Computed values

Task: estimate the PBEsol+DMFT result for MnCo<sub>5</sub>Al<sub>6</sub> (Cmmm).
Answer: electronic heat capacity coefficient γ 37.61 mJ/(mol K²)

Task: estimate the DFT-PBEsol result for SrAgAs (P6<sub>3</sub>/mmc).
Answer: lowest optical phonon at the zone centre (negative if imaginary) 52.21 cm⁻¹, mean linear thermal expansion coefficient at 300 K 14.97 10⁻⁶/K, thermal expansion coefficient across the c axis at 300 K 13.58 10⁻⁶/K, thermal expansion coefficient along the c axis at 300 K 17.75 10⁻⁶/K, mean Grüneisen parameter at 300 K 1.405 and heat capacity at constant pressure at 300 K 74.07 J/(mol K)

Q: What does ab initio molecular dynamics (r²SCAN, at a learned potential's melting point) give for LaPt2Si2 (P4/nmm)?
A: The heat of fusion by ab initio dynamics is 182.5 kJ/mol, the change of volume on melting is 10.8 %, the volume of the crystal at the calculated melting point, by ab initio dynamics is 19.78 Å³ per atom, the density of the melt at the calculated melting point, by ab initio dynamics is 8.87 g/cm³ and the density of states at the Fermi level of the melt at the calculated melting point, by ab initio dynamics is 0.47 per eV and atom.

Q: What does PBEsol+DMFT give for Ta2WMoN4 (Pmm2)?
A: The electronic heat capacity coefficient γ is 8.504 mJ/(mol K²).

Task: estimate the DFT-r2SCAN result for CaAg3 (P63/mmc).
Answer: energy above hull 60 meV/atom, cohesive energy 2.85 eV/atom, states at Fermi level 0.34 per eV per atom, unenhanced Sommerfeld coefficient 3.24 mJ/(mol K²) and density 7.26 g/cm³

Task: estimate the PBEsol+DMFT result for W<sub>2</sub>Mo (Cmmm).
Answer: electronic heat capacity coefficient γ 3.864 mJ/(mol K²)

Q: What does DFT-r2SCAN give for Co<sub>2</sub>Ni<sub>5</sub>Ir (Immm)?
A: The energy above hull is 92 meV/atom, the cohesive energy is 4.91 eV/atom, the states at Fermi level is 1.12 per eV per atom, the unenhanced Sommerfeld coefficient is 21.04 mJ/(mol K²), the density is 11.19 g/cm³ and the formation energy with spin-orbit coupling is 0.070 eV/atom.

Q: What does DFT-r2SCAN give for BaAg2O3 (Pmmn)?
A: The energy above hull is 74 meV/atom, the cohesive energy is 3.81 eV/atom, the states at Fermi level is 0.25 per eV per atom, the unenhanced Sommerfeld coefficient is 3.54 mJ/(mol K²) and the density is 6.50 g/cm³.

Q: What does r²SCAN+rVV10 give for La<sub>6</sub>GeP<sub>2</sub>Te<sub>3</sub> (C2/m)?
A: The energy above hull is 2 meV/atom, the cohesive energy is 5.45 eV/atom, the states at Fermi level is 0.40 per eV per atom, the unenhanced Sommerfeld coefficient is 11.2 mJ/(mol K²), the density is 6.00 g/cm³ and the formation energy with spin-orbit coupling is -1.776 eV/atom.

Q: What does DFT-r2SCAN give for CaSc<sub>2</sub>Cu<sub>9</sub> (R-3m)?
A: The energy above hull is 22 meV/atom, the cohesive energy is 3.94 eV/atom, the states at Fermi level is 0.64 per eV per atom, the unenhanced Sommerfeld coefficient is 18.2 mJ/(mol K²) and the density is 6.62 g/cm³.

Q: What does DFT-r2SCAN give for Sr<sub>2</sub>Pd<sub>3</sub>GaSi<sub>4</sub> (P-4m2)?
A: The energy above hull is 20 meV/atom, the cohesive energy is 4.39 eV/atom, the states at Fermi level is 0.35 per eV per atom, the unenhanced Sommerfeld coefficient is 8.2 mJ/(mol K²) and the density is 6.03 g/cm³.

Task: estimate the DFT-r2SCAN result for cation-ordered rock-salt Li<sub>3</sub>NbO<sub>4</sub>.
Answer: isochoric heat capacity (50 K) 10.4 J/(mol K), isochoric heat capacity (100 K) 46.4 J/(mol K), isochoric heat capacity (200 K) 115.2 J/(mol K), isochoric heat capacity (298 K) 149.6 J/(mol K), isochoric heat capacity (600 K) 184.0 J/(mol K) and isochoric heat capacity (1000 K) 193.6 J/(mol K)

Task: estimate the r²SCAN, harmonic, at constant volume result for TiGa<sub>3</sub> (Pm-3m).
Answer: harmonic heat capacity at 298 K by r2SCAN 95.2 J/(mol K)

Task: estimate the PBEsol+DMFT result for CaFePtSi<sub>2</sub> (I-4m2).
Answer: electronic heat capacity coefficient γ 6.510 mJ/(mol K²)

Q: What does r²SCAN+rVV10 give for Rb<sub>6</sub>AlSb<sub>3</sub> (P2<sub>1</sub>/m)?
A: The vibrational entropy (50 K) is 127 J/(mol K), the vibrational entropy (100 K) is 261 J/(mol K), the vibrational entropy (200 K) is 419 J/(mol K), the vibrational entropy (298 K) is 515 J/(mol K), the vibrational entropy (600 K) is 687 J/(mol K) and the vibrational entropy (1000 K) is 814 J/(mol K).

Task: estimate the PBEsol+DMFT result for the MoMn<sub>2</sub>Al(110) surface (P4/mmm) (4.2 Å thick film).
Answer: electronic heat capacity coefficient γ 54.20 mJ/(mol K²)

Task: estimate the DFT-r2SCAN result for La<sub>3</sub>Ru<sub>2</sub>Ag (P4/mmm).
Answer: energy above hull 58 meV/atom, cohesive energy 4.76 eV/atom, states at Fermi level 0.41 per eV per atom, unenhanced Sommerfeld coefficient 5.82 mJ/(mol K²) and density 8.33 g/cm³

Task: estimate the r²SCAN+rVV10 result for MgZnSe2 (Pmn21).
Answer: isochoric heat capacity (50 K) 31.2 J/(mol K), isochoric heat capacity (100 K) 61.2 J/(mol K), isochoric heat capacity (200 K) 86.0 J/(mol K), isochoric heat capacity (298 K) 92.8 J/(mol K), isochoric heat capacity (600 K) 98.0 J/(mol K) and isochoric heat capacity (1000 K) 99.2 J/(mol K)

Q: What does PBEsol+DMFT give for the (101) surface of rutile VO2 (P42/mnm) (4.8 Å film)?
A: The electronic heat capacity coefficient γ is 12.057 mJ/(mol K²).

Q: What does DFT-r2SCAN give for Nd<sub>2</sub>O<sub>2</sub>(CN<sub>2</sub>) (P-3m1)?
A: The vibrational entropy (50 K) is 9.8 J/(mol K), the vibrational entropy (100 K) is 37.8 J/(mol K), the vibrational entropy (200 K) is 96.6 J/(mol K), the vibrational entropy (298 K) is 143.5 J/(mol K), the vibrational entropy (600 K) is 243.6 J/(mol K) and the vibrational entropy (1000 K) is 325.5 J/(mol K).

Task: estimate the DFT-r2SCAN result for YSAG (Y<sub>3</sub>Sc<sub>2</sub>Al<sub>3</sub>O<sub>12</sub>).
Answer: isochoric heat capacity (50 K) 30 J/(mol K), isochoric heat capacity (100 K) 118 J/(mol K), isochoric heat capacity (200 K) 274 J/(mol K), isochoric heat capacity (298 K) 360 J/(mol K), isochoric heat capacity (600 K) 454 J/(mol K) and isochoric heat capacity (1000 K) 482 J/(mol K)

Task: estimate the r²SCAN+rVV10 result for SrLaPd<sub>2</sub>Sb<sub>2</sub> (P-3m1).
Answer: energy above hull 0.0 meV/atom, cohesive energy 4.59 eV/atom, states at Fermi level 0.26 per eV per atom, unenhanced Sommerfeld coefficient 3.66 mJ/(mol K²), density 7.24 g/cm³ and formation energy with spin-orbit coupling -1.144 eV/atom

Q: What does DFT-r2SCAN give for Mg<sub>4</sub>AuSn<sub>2</sub> (Cmmm)?
A: The energy above hull is 142 meV/atom, the cohesive energy is 2.61 eV/atom, the states at Fermi level is 0.36 per eV per atom, the unenhanced Sommerfeld coefficient is 5.88 mJ/(mol K²), the density is 5.59 g/cm³ and the formation energy with spin-orbit coupling is -0.221 eV/atom.

Task: estimate the DFT-r2SCAN result for YFeNiSi<sub>2</sub> (I-4m2).
Answer: energy above hull 10 meV/atom, cohesive energy 5.27 eV/atom, states at Fermi level 0.55 per eV per atom, unenhanced Sommerfeld coefficient 6.50 mJ/(mol K²) and density 5.72 g/cm³